| Crystal | Symmetry | Theory | Result |
|---|---|---|---|
| (PCl3)(BrCl) | No. 1 | r²SCAN+D4 | volume of the unit cell 191.4 Å³; number of atoms in the cell 6 |
| K2HgSnS4 | I-42m | r²SCAN+rVV10 | unit cell volume 401.8 Å³; number of formula units Z 2 |
| NaAuHfO3 | No. 12 | r2SCAN | unit cell volume 995.0 Å³; number of atoms in the cell 72; volume per atom 13.82 Å³ |
| Rb2Na4P6O18·6H2O | P-1 | r2SCAN | cell volume V 564.5 Å³; number of formula units Z 1; volume per atom 11.76 Å³ |
| Fe2Co2PtNi7 | No. 25 | EAM (force field) | volume of the conventional unit cell 134.5 Å³; number of atoms in the cell 12 |
| FeRhPdGa | No. 216 | r2SCAN | unit cell volume (16 atoms) 220.5 Å³; volume per atom 13.78 Å³ |
| Ti7Cr | No. 65 | MS1 | unit-cell volume 264.9 Å³; number of atoms in the cell 16 |
| Y6FeSb2 | P-62m | MACE-MPA-0 (machine-learned potential) | volume of the conventional unit cell 243.0 Å³; number of formula units Z 1; volume per atom 27.00 Å³ |
| Pt12SiGe3 | No. 111 | PBEsol | cell volume V 238.4 Å³; number of atoms in the cell 16; volume per atom 14.90 Å³ |
| HgPtAs2 | No. 160 | PET-MAD-S 1.6 (machine-learned potential) | unit cell volume (hexagonal axes) 293.4 Å³; number of formula units Z 3; volume per atom 24.45 Å³ |
| V2TiS5Te | P3m1 | r²SCAN+D3(BJ) | unit cell volume 173.4 Å³; number of atoms in the cell 9 |
| Cs2RbF3 | Immm | r2SCAN | conventional cell volume 306.8 Å³; number of atoms in the cell 12 |
| MoNi2Cu | No. 59 | r2SCAN | unit cell volume 94.88 Å³; number of atoms in the cell 8; volume per atom 11.86 Å³ |
| Ge4SnSiN8 | R3m | vdW-DF-C09 | unit-cell volume (hexagonal axes) 442.9 Å³; number of formula units Z 3 |
| GaZr3N2 | No. 194 | r2SCAN | unit cell volume (Z = 2) 176.5 Å³; volume per atom 14.71 Å³ |
| Zr4Se3S5 | No. 1 | r²SCAN+D3(BJ) | cell volume V (12 atoms) 257.3 Å³ |
| Hf4Nb3WC6 | No. 1 | PBEsol | cell volume V (Z = 1) 180.9 Å³ |
| CaMg2 | No. 194 | MEAM (force field) | cell volume (Z = 4) 326.4 Å³ |
| AlGaO2 | No. 44 | r²SCAN+D3(BJ)-ATM | volume of the unit cell 103.6 Å³; number of formula units Z 2 |
| Tl3VS4 | No. 217 | revTPSS | unit cell volume 426.6 Å³; number of formula units Z 2 |
| CsHTe | P21/m | SG4 | cell volume (Z = 2) 231.3 Å³ |
| SeO2 | No. 92 | r²SCAN+rVV10 | cell volume (Z = 4) 167.3 Å³; volume per atom 13.94 Å³ |
| CrF2 | No. 136 | r2SCAN | conventional cell volume 82.98 Å³; number of formula units Z 2; volume per atom 13.83 Å³ |
| Sr12Ag3Pt | No. 148 | r2SCAN | volume of the unit cell (hexagonal axes, 48 atoms) 2228 Å³ |
| La5Ga2Al | No. 140 | r2SCAN | conventional cell volume (Z = 4) 976.6 Å³ |
| Cu4In3ScO8 | C2/m | PBEsol | volume of the conventional unit cell (32 atoms) 430.0 Å³ |
| HfTiTa2O6 | No. 2 | PBE | unit cell volume 275.0 Å³; number of formula units Z 2; volume per atom 13.75 Å³ |
| InCu3O2 | No. 51 | r2SCAN | conventional cell volume (12 atoms) 186.1 Å³; volume per atom 15.51 Å³ |
| SnPbGe2 | No. 26 | PBEsol | cell volume V 239.8 Å³; number of atoms in the cell 8 |
| Nb3C3Sb | No. 8 | r2SCAN | cell volume V 193.6 Å³; number of formula units Z 2 |
| K4ZnCdPbSn | No. 8 | PET-OMAD-S (machine-learned potential) | cell volume (16 atoms) 574.5 Å³; volume per atom 35.91 Å³ |
| Tb2Fe8Co6Tl3 | No. 166 | PBE | volume of the conventional unit cell (hexagonal axes) 878.4 Å³; number of atoms in the cell 57; volume per atom 15.41 Å³ |